First-principles data

| Formula | Symmetry | lab value | Functional | Result |
|---|---|---|---|---|
| MnB | Cmcm | - | r2SCAN meta-GGA | shear modulus 197 GPa; tensile modulus 469 GPa |
| Ag3ZnCr8Se16 | R3m, no. 160 | - | r2SCAN meta-GGA | shear modulus 19.8 GPa; tensile modulus 54.5 GPa; Poisson ratio 0.38; density ρ 5.70 g/cm³; incompressibility K 73.3 GPa; elastic anisotropy (universal index) 0.15 |
| PbSnTe2 | P4/mmm | - | r2SCAN+rVV10 | shear modulus 29.4 GPa; tensile modulus 72.6 GPa; Poisson ratio 0.23; density ρ 7.31 g/cm³; incompressibility K 45.6 GPa; elastic anisotropy (universal index) 2.5 |
| orthorhombic perovskite SrPbO3 | - | - | r2SCAN meta-GGA | shear modulus 57 GPa; tensile modulus 148 GPa |
| La4Ni3Si | Pmm2, no. 25 | - | r2SCAN meta-GGA | shear modulus 17.3 GPa; tensile modulus 47.5 GPa; Poisson ratio 0.37; density ρ 6.77 g/cm³; incompressibility K 61.8 GPa; elastic anisotropy (universal index) 0.84 |
| Ti3Mn | Fm-3m, no. 225 | - | r2SCAN+rVV10 | shear modulus 53 GPa; tensile modulus 133 GPa |
| CsPt3In4 | P4/mmm, no. 123 | - | r2SCAN meta-GGA | shear modulus 15 GPa; tensile modulus 36 GPa |
| Y2HfTaN4 | P2/m | - | r2SCAN meta-GGA | shear modulus 162 GPa; tensile modulus 395 GPa; Poisson ratio 0.22; density ρ 9.85 g/cm³; incompressibility K 237 GPa; elastic anisotropy (universal index) 0.16 |
| ordered Ga0.5Al0.5Sb | P-4m2, no. 115 | - | r2SCAN+rVV10 | shear modulus 33 GPa; tensile modulus 84 GPa |
| ZrMo2O8 | Pmn21 | ZrMo2O8 (phase not stated): density 3.9 g/cm³; ZrMo2O8 (ε): bulk modulus 74 GPa | r2SCAN meta-GGA | shear modulus 26.2 GPa; tensile modulus 68.3 GPa; Poisson ratio 0.31; density ρ 3.42 g/cm³; incompressibility K 56.3 GPa; elastic anisotropy (universal index) 0.88 |
| LaFeBC | P4/nmm, no. 129 | - | r2SCAN meta-GGA | shear modulus 61.7 GPa; tensile modulus 157 GPa; Poisson ratio 0.28; density ρ 6.19 g/cm³; incompressibility K 116 GPa; elastic anisotropy (universal index) 0.51 |
| TiCuSiAs | P4/nmm, no. 129 | - | r2SCAN meta-GGA | shear modulus 77.1 GPa; tensile modulus 194 GPa; Poisson ratio 0.25; density ρ 6.11 g/cm³; incompressibility K 129 GPa; elastic anisotropy (universal index) 0.27 |
| MgAl2Se4 | I-4 | - | r2SCAN+rVV10 | shear modulus 21.5 GPa; tensile modulus 54.7 GPa; Poisson ratio 0.27; density ρ 3.72 g/cm³; incompressibility K 40.4 GPa; elastic anisotropy (universal index) 1.3 |
| Au2Ga2Al | P63/mmc, no. 194 | - | r2SCAN meta-GGA | shear modulus 27.7 GPa; tensile modulus 76.5 GPa; Poisson ratio 0.38; density ρ 10 g/cm³; incompressibility K 104 GPa; elastic anisotropy (universal index) 5.1 |
| LaZn2Al6 | P4/mmm, no. 123 | - | r2SCAN meta-GGA | shear modulus 18.1 GPa; tensile modulus 50.6 GPa; Poisson ratio 0.40; density ρ 4.38 g/cm³; incompressibility K 82.4 GPa; elastic anisotropy (universal index) 7.6 |
| C14H11NO3 | P21, no. 4 | - | r2SCAN+rVV10 | shear modulus 4.3 GPa; tensile modulus 11.1 GPa; Poisson ratio 0.30; density ρ 1.39 g/cm³; incompressibility K 9.0 GPa; elastic anisotropy (universal index) 2.1 |